Calculated properties

CaNi₂Si (space group Pmmn, orthorhombic) by DFT (r2SCAN) -> single-crystal elastic constant C44 20.6 GPa, single-crystal elastic constant C55 14.7 GPa, single-crystal elastic constant C66 70.5 GPa
InSbO4 (space group P21/c) by DFT (r2SCAN) -> largest ωLO among the polar modes 758 cm⁻¹
LaHg₂Tl (space group Fm3̄m, cubic) by PET-MAD-S 1.6 (machine-learned potential) -> cell volume per atom 26.1 Å³/atom
Ca₂Zn₂SiAl (space group P6̄m2, hexagonal) by SG4 -> cell volume per atom 20.8 Å³/atom
LaScIn₂ (space group Fm3̄m, cubic) by DFT (r2SCAN) -> density of states at the Fermi level 0.55 per eV per atom
NdI₂Br (space group C2/m, monoclinic) by r2SCAN+rVV10 -> hole mass mh at 2 degrees from [101] 0.62 mₑ, hole eff. mass (b direction) 2.7 mₑ, hole mass mh at 5 degrees from [101̄] 2.8 mₑ
LaPt₂Si₂ (space group P2₁/c, monoclinic) by DFT (r2SCAN) -> principal EFG component Vzz at the La site -3.50 ×10²¹ V/m², ηQ(La) 0.91, modulus of the lanthanum nuclear quadrupole coupling e²Qq/h 17.4 MHz, highest nuclear quadrupole resonance frequency of lanthanum 3.40 MHz
CaCdF₄ (space group P4/mmm, tetragonal) by DFT (r2SCAN) -> formation energy relative to the convex hull 2 meV per atom, cohesive energy per atom 4.48 eV atom⁻¹, density ρ 4.78 g/cc
ε-molybdenum(VI) oxide, (001)-plane biaxial strain: +4.5% by DFT (LDA) -> strain energy 37.25 meV per atom, average of the two in-plane principal stresses (tension taken as positive) 9.968 GPa
ZrSeS (space group P2₁/m, monoclinic), calculated at 600 K by r2SCAN+rVV10 -> frequency ω at which the normalized cumulative κL of 100 nm grains reaches 50% 60 cm⁻¹, frequency ω at which the normalized cumulative κL of 100 nm grains reaches 90% 131 cm⁻¹
Y₆BiAs₃S₂ (space group C2/m, monoclinic) by DFT (r2SCAN) -> average net Bader charge per Y atom 1.78 e, average net Bader charge per Bi atom -1.68 e, average net Bader charge per As atom -1.94 e, average net Bader charge per S atom -1.59 e
melt-quenched amorphous ZrO₂-La₂O₃-Nb₂O₅-Y₂O₃ (19.1 mol% La₂O₃, 16.9 mol% Nb₂O₅ and 11 mol% Y₂O₃, balance ZrO₂) by r2SCAN+rVV10 (remark: a learned potential made the glass; this method failed its lab check; its conductivities tend to be low) -> kAF (T = 100 K) 0.437 W/m·K, kAF (T = 150 K) 0.604 W/m·K, kAF (T = 200 K) 0.723 W/m·K, kAF (T = 250 K) 0.805 W/m·K, kAF (T = 400 K) 0.933 W/m·K, kAF (T = 500 K) 0.971 W/m·K
Ni(111)/WO₃(1̄01) (monoclinic tungsten trioxide type) interface by r2SCAN+rVV10 (remark: this method failed a lab check: a work of adhesion's change between two substrates) -> W_sep 0.960 J/m2, effective work of adhesion min(W_sep, 2γ_metal) 0.962 J/m2, wetting angle 128 degrees
Zr(HPO3)2 (space group P-3), holes by HSE06+SOC -> Seebeck coefficient S at T = 600 K and doping concentration 1e+18 cm⁻³ 734 μV/K, Seebeck coefficient S at T = 600 K and doping concentration 1e+19 cm⁻³ 536 μV/K, Seebeck coefficient S at T = 600 K and doping concentration 1e+20 cm⁻³ 338 μV/K, Seebeck coefficient S at T = 600 K and doping concentration 1e+21 cm⁻³ 145 μV/K
melt-quenched amorphous Hf₀.₈₄Mg₀.₁₆O₁.₃₂N₀.₃₅ by r2SCAN+rVV10 (remark: a learned potential made the glass) -> average BEC of Hf 4.84 e, average BEC of Mg 2.17 e, average BEC of N -3.10 e, average BEC of O -2.53 e
Ba₃Ti₂O₆ (space group I4/mmm, tetragonal) by DFT (r2SCAN) -> cell volume per atom 15.7 Å³/atom